Computed values

r2SCAN gives Mg$_2$Au$_2$In (space group P4/mbm) an energy above hull of 30 meV/atom, a cohesive energy of 3.03 eV/atom, a states at Fermi level of 0.27 per eV per atom, an unenhanced Sommerfeld coefficient of 3.15 mJ/(mol K²), a density of 9.50 g/cm³ and a formation energy with spin-orbit coupling of -0.502 eV/atom.

r2SCAN gives CsCl-type VTc an energy above hull of 0.0 meV/atom, a cohesive energy of 5.92 eV/atom, a states at Fermi level of 0.32 per eV per atom, an unenhanced Sommerfeld coefficient of 1.50 mJ/(mol K²) and a density of 9.10 g/cm³.

r2SCAN gives V3Ru3Ir2 (space group Pmmm) an energy above hull of 76 meV/atom, a cohesive energy of 6.22 eV/atom, a states at Fermi level of 0.89 per eV per atom, an unenhanced Sommerfeld coefficient of 16.72 mJ/(mol K²), a density of 12.8 g/cm³ and a formation energy with spin-orbit coupling of -0.333 eV/atom.

r²SCAN+rVV10 gives SeO2 (space group P212121) an isochoric heat capacity (50 K) of 13.8 J/(mol K), an isochoric heat capacity (100 K) of 28.5 J/(mol K), an isochoric heat capacity (200 K) of 46.8 J/(mol K), an isochoric heat capacity (298 K) of 56.7 J/(mol K), an isochoric heat capacity (600 K) of 68.7 J/(mol K) and an isochoric heat capacity (1000 K) of 72.3 J/(mol K). Experimentally, SeO2 (P42/mbc) has a heat capacity of 58.23 J/(mol K) (298.15 K, low-temperature calorimetry).

r2SCAN gives Sc$_5$Sb$_2$P (space group Pnma) an energy above hull of 0.0 meV/atom, a cohesive energy of 4.71 eV/atom, a states at Fermi level of 0.66 per eV per atom, an unenhanced Sommerfeld coefficient of 12.40 mJ/(mol K²), a density of 4.80 g/cm³ and a formation energy with spin-orbit coupling of -1.129 eV/atom.

PBEsol predicts that MgTaPt$_2$ (space group P4/mmm) has a lowest optical phonon at the zone centre (negative if imaginary) of 90.94 cm⁻¹, a mean linear thermal expansion coefficient at 300 K of 9.567 10⁻⁶/K, a mean Grüneisen parameter at 300 K of 2.053, a heat capacity at constant pressure at 300 K of 96.76 J/(mol K) and an entropy at 298.15 K of 138.64 J/(mol K).

r2SCAN gives TiRu$_2$Ge (space group P4/mmm) (remark: doubtful: the result may have an error that comes from the set-up or the analysis) a heat capacity at constant pressure at 300 K of 92.92 J/(mol K) and an entropy at 298.15 K of 109.72 J/(mol K).

r2SCAN gives Ba$_3$Ag$_2$Zn$_3$ (space group Cmcm) an energy above hull of 33 meV/atom, a cohesive energy of 2.26 eV/atom, a states at Fermi level of 0.76 per eV per atom, an unenhanced Sommerfeld coefficient of 14.24 mJ/(mol K²) and a density of 5.55 g/cm³.

r2SCAN predicts that Ca$_4$BiPO (space group I4mm) has an isochoric heat capacity (50 K) of 49.0 J/(mol K), an isochoric heat capacity (100 K) of 102.2 J/(mol K), an isochoric heat capacity (200 K) of 146.3 J/(mol K), an isochoric heat capacity (298 K) of 160.3 J/(mol K), an isochoric heat capacity (600 K) of 170.8 J/(mol K) and an isochoric heat capacity (1000 K) of 172.9 J/(mol K).

r2SCAN gives Sc$_6$Ge$_2$BiTe$_3$ (space group C2/m) an energy above hull of 15 meV/atom, a cohesive energy of 4.58 eV/atom, a states at Fermi level of 0.25 per eV per atom, an unenhanced Sommerfeld coefficient of 7.1 mJ/(mol K²), a density of 5.71 g/cm³ and a formation energy with spin-orbit coupling of -1.152 eV/atom.

PBEsol+DMFT gives TiCo$_7$ (space group P$\bar{6}$m2) an electronic heat capacity coefficient γ of 55.504 mJ/(mol K²).

r2SCAN predicts that the PdGa IMC has a volume change on forming from the elements of -13.5 %, a heat of formation of -128.0 kJ/mol, an energy above competing phases of -20 kJ/mol, a Young's modulus of 152 GPa, a bulk modulus of 148 GPa and a shear modulus of 57 GPa.

PET-OMAD-S (machine-learned potential) gives PdAg (space group P-6m2) a lowest optical phonon at the zone centre (negative if imaginary) of 84.32 cm⁻¹, a mean linear thermal expansion coefficient at 300 K of 16.01 10⁻⁶/K, a thermal expansion coefficient across the c axis at 300 K of 15.07 10⁻⁶/K, a thermal expansion coefficient along the c axis at 300 K of 17.90 10⁻⁶/K, a mean Grüneisen parameter at 300 K of 2.809 and a heat capacity at constant pressure at 300 K of 50.02 J/(mol K).

PBEsol+DMFT predicts that TiInAl2N4 (space group Pm) has an electronic heat capacity coefficient γ of 16.536 mJ/(mol K²).

r²SCAN+rVV10 gives C2H3O7PU (space group P2_1/c) an isochoric heat capacity (50 K) of 41 J/(mol K), an isochoric heat capacity (100 K) of 90 J/(mol K), an isochoric heat capacity (200 K) of 148 J/(mol K), an isochoric heat capacity (298 K) of 188 J/(mol K), an isochoric heat capacity (600 K) of 262 J/(mol K) and an isochoric heat capacity (1000 K) of 302 J/(mol K).

r2SCAN gives W$_2$Mo (space group I4/mmm) an energy above hull of 2 meV/atom, a cohesive energy of 7.19 eV/atom, a states at Fermi level of 0.43 per eV per atom, an unenhanced Sommerfeld coefficient of 3.03 mJ/(mol K²), a density of 16.23 g/cm³ and a formation energy with spin-orbit coupling of 0.005 eV/atom.